First-principles data

We ran SCAN+rVV10 on the Si_{C} defect (next to 2 Ta, 1 W and 3 Zr) in Zr3Ta2WC6 [P1] (1 of 18 replaced) and found that its DOS within ~0.4 eV of EF is 0.292 states/eV per atom.
When the Cl_{O} defect (site 1 of 8) in Ti2TaNbO8 [Cm] (1 of 32 replaced) is calculated with GGA-PBEsol, the DOS within ~0.4 eV of EF is 0.438 states/eV per atom.
We ran SCAN on B2 IrAl and found that its DOS within ~0.4 eV of EF is 0.293 states/eV per atom.
When the Ge_{As} defect (next to 3 Ir and 6 Zr) in ZrIrAs [P31m] (1 of 9 replaced) is calculated with r²SCAN (remark: doubtful: the average over energy may be far from the value at the Fermi level itself, and can even change the other way), the DOS within ~0.4 eV of EF is 0.562 states/eV per atom.
We ran r²SCAN on MgRh2ZnGa2 [P-3m1] and found that its DOS within ~0.4 eV of EF is 0.377 states/eV per atom.
When Hf substituting for Ta (next to 8 Ta) in Ta7Mo [C2/m] (1 in 28) is calculated with DFT-LDA, the DOS within ~0.4 eV of EF is 1.196 states/eV per atom.
When the Te_{As} defect (site 3 of 3) in Sc6PAs5 [C2/m] (1 of 20 replaced) is calculated with GGA-PBEsol, the DOS within ~0.4 eV of EF is 0.159 states/eV per atom.
When a neutral Ca vacancy (13-fold site) in Ca3Mg2Ag [P4/mmm] (24-atom cell) is calculated with DFT-LDA, the DOS within ~0.4 eV of EF is 0.789 states/eV per atom.
When IrSnPb [P4/mmm] ((2,2) superlattice) is calculated with rSCAN, the DOS within ~0.4 eV of EF is 0.423 states/eV per atom.
We ran LDA (VWN) on InBi [P4/nmm] and found that its DOS within ~0.4 eV of EF is 0.356 states/eV per atom.
We ran r²SCAN on the neutral Zn_{i} defect in ZnCr2Te4 [Fd-3m] (28-atom supercell) and found that its DOS within ~0.4 eV of EF is 0.247 states/eV per atom, its spin polarisation of the electronic states near the Fermi level is 91.23 %, its net μ_spin per cell is 25.96 Bohr magnetons and its maximum local spin moment is 3.548 Bohr magnetons.
When Sr3Cu2Ga7 [C2/m] is calculated with HSE, the DOS within ~0.4 eV of EF is 0.334 states/eV per atom.
When the neutral V_{C} defect in Nb8CN3 [P-3m1] (48-atom supercell) is calculated with r2SCAN+SOC, the DOS within ~0.4 eV of EF is 0.485 states/eV per atom.
We ran HISS on a neutral Mg vacancy in MgZr3Rh4 [R-3m] (32-atom cell) and found that its DOS within ~0.4 eV of EF is 0.521 states/eV per atom.
When trigonal BaSi2 is calculated with DFT-LDA, the DOS within ~0.4 eV of EF is 0.340 states/eV per atom.
We ran r²SCAN on the neutral V_{Nb} defect (site 2 of 3) in ZrNb3C3 [R3m] (28-atom supercell) and found that its DOS within ~0.4 eV of EF is 0.474 states/eV per atom.
We ran DFT-LDA on the Al_{Ga} defect (next to 6 Cr, 4 Ga and 4 Mn) in Cr3MnGa2 [P4mm] (1 of 8 replaced) and found that its DOS within ~0.4 eV of EF is 0.805 states/eV per atom.
When NiAl4 [P3121] is calculated with r²SCAN, the DOS within ~0.4 eV of EF is 0.332 states/eV per atom.
When Mg2VNi9 [P4/mmm] is calculated with GGA-PBEsol (remark: doubtful: the average over energy may be far from the value at the Fermi level itself, and can even change the other way), the DOS within ~0.4 eV of EF is 0.988 states/eV per atom and the spin polarisation of the electronic states near the Fermi level is -28.59 %.
When Ag2Sb2MnS6 [C2/m] is calculated with HSE, the DOS within ~0.4 eV of EF is 0.248 states/eV per atom, the spin polarisation of the electronic states near the Fermi level is 4.00 % and the maximum local spin moment is 4.527 Bohr magnetons.
We ran OFR2 on the neutral V_{Sc} defect in ScPd5S [P4/mmm] (28-atom supercell) and found that its DOS within ~0.4 eV of EF is 0.446 states/eV per atom.
We ran r²SCAN on CaLa2Bi9 [P4/mmm] and found that its DOS within ~0.4 eV of EF is 0.539 states/eV per atom.
We ran GGA-PBEsol on W2Rh4CuNi [P4/nmm] ((2,2) superlattice) and found that its DOS within ~0.4 eV of EF is 0.717 states/eV per atom.
When the N_{O} defect in NaPt3O4 [Pm-3n] (1 of 16 replaced) is calculated with r2SCAN+D3(BJ)-ATM, the DOS within ~0.4 eV of EF is 0.237 states/eV per atom.